First-principles data

Zn7P10 [Fdd2] was studied in r²SCAN shifted to the HSE06 gap, where its n(0) equals 3.36, its optical dielectric constant equals 11.3, its n(589 nm) equals 3.88, its zero-frequency electronic birefringence Δn(0) equals 0.126, its Δn(589 nm) equals 0.189 and its lowest photon energy with direct absorption coefficient α_dir ≥ 1 μm⁻¹ equals 2.43 eV.
Within LAK, coulsonite (FeO4V2) is found to have an E_form of -2.42 eV per atom.
Fe4PdPt [F-43m] was studied in EAM (force field), where its lowest optical phonon frequency at Γ (imaginary shown as negative) equals 73.36 cm⁻¹.
Within r²SCAN with HSE06 band edges, Co(Ga) in Ga2Ge2O8Sr [P2_1/c] (reduced coordinates (0.43, 0.08, 0.73), position 4e) (remark: further charges may be stable) is found to have a no. of unpaired e⁻ (charge +1) of 5, a no. of unpaired e⁻ (charge 0) of 4 and a no. of unpaired e⁻ (charge -1) of 3.
a film of SrTiO3 (110) (Pm-3m) on CaF2 (110) (Fm-3m) was studied in r²SCAN+rVV10 with HSE06 band edges, where its VBM of SrTiO3 relative to CaF2 equals 3.13 eV and its CBM of SrTiO3 relative to CaF2 equals -3.03 eV.
C2CdN4Zn [R-3m] ((1,1) superlattice) was studied in r²SCAN+D3(BJ) (remark: doubtful), where its harmonic average of the effective mass of holes over crystal directions equals 0.698 m₀.
Within r²SCAN, AlCuNiZr [F-43m] is found to have a shear modulus of elasticity of 55.6 GPa, a Young's modulus of 149 GPa, a Poisson's coefficient ν of 0.34, a density of 6.90 g/cm^3, a bulk modulus of elasticity of 154 GPa and a universal elastic anisotropy (AU) of 0.26.
Within r²SCAN, Hf3NiPd2GaAl2 [Amm2] is found to have a real part of the dielectric function at 633 nm of 4.6 and an ε″(633 nm) of 25.
Within r²SCAN, C6V23 [Fm-3m] is found to have an elastic tensor component C11 of 370 GPa, an elastic tensor component C12 of 172 GPa and an elastic tensor component C44 of 122 GPa.
MgCo3MnO8 [C2] was studied in r²SCAN+U, where its elastic tensor component C46 equals 4.0 GPa.
F(S) in marcasite FeS2 (at the chemical potential limit most favorable to the defect) was studied in r²SCAN with HSE06 band edges, where its defect formation energy of the +1 charge state for EF at the valence band edge equals 1.27 eV, its defect formation energy of the 0 charge state for EF at the valence band edge equals 2.03 eV, its defect formation energy of the -1 charge state for EF at the valence band edge equals 3.42 eV, its defect formation energy of the -2 charge state for EF at the valence band edge equals 5.67 eV and its defect formation energy of the -3 charge state for EF at the valence band edge equals 8.04 eV.
As3Ga4InN2 [R3m] was studied in PBEsol, where its lowest optical phonon frequency at Γ (imaginary shown as negative) equals 32.83 cm⁻¹.
Br6Li2Th [P-31m] was studied in r²SCAN+rVV10 shifted to the HSE06 gap, where its refractive index for 589 nm light polarised normal to the c axis equals 1.92 and its RI at 589 nm (along c) equals 1.87.
Al2Ba2CaSb4 [C2/m] was studied in r²SCAN+rVV10, where its compression modulus equals 38 GPa.
Within HSE06, the (11-1) surface of TmTaO4 [P2/c] (ending in O over 2 O, from the bulk band edges) (remark: 4f levels left out) is found to have a surface EA of 2.69 eV.
P63/mmc InSe(0001) on P3121 Te(10-10) was studied in r²SCAN+rVV10, where its work of separation per unit area equals 0.23 J/m^2, its smallest cross-interface atomic separation equals 3.49 Å and its interface dipole (ID) equals 0.03 eV.
Within r²SCAN, AlLaSn [I4_1md] is found to have a real part of the dielectric function at 633 nm of 2.6 and an ε″(633 nm) of 13.
Ir3Ni2Pt [P3m1] was studied in PBEsol, where its E_form equals 0.10 eV per atom.
BaCo2NbN3 [Cm] was studied in r²SCAN, where its density equals 6.63 g/cm^3, its energy relative to competing phases equals 99 meV atom⁻¹, its cohesive energy (E_coh) equals 5.27 eV per atom and its density of states at the Fermi level equals 0.13 per eV per atom.
BaCu3O4 [Cmmm] was studied in HSE06, where its size of the largest magnetic moment inside any copper atomic sphere equals 0.69 Bohr magnetons.
TaWSe4 [P-6m2] was studied in r²SCAN+rVV10, where its main component Vzz of the EFG tensor at Ta equals -17.0 ×10²¹ V/m², its Ta-site field-gradient asymmetry parameter equals 0.00, its magnitude of the Ta quadrupole coupling constant equals 1300 MHz, its highest Ta NQR frequency equals 279 MHz, its main component Vzz of the EFG tensor at W equals -19.1 ×10²¹ V/m² and its W-site field-gradient asymmetry parameter equals 0.00.
Ga4Mg2Sc3 [C2/m] was studied in r²SCAN, where its ρ × λ (worst axis) equals 22.1 ×10⁻¹⁶ Ω m².
Within r²SCAN, amorphous Si23.4Al13.2O57.1N6.3 (remark: a learned potential made the glass) is found to have a static dielectric constant of 5.582.
Within r²SCAN+rVV10, Cs5F2O4Ru [Amm2] is found to have an E_above_hull of 56 meV atom⁻¹, a cohesive energy (E_coh) of 3.89 eV per atom and a density of 4.78 g/cm^3.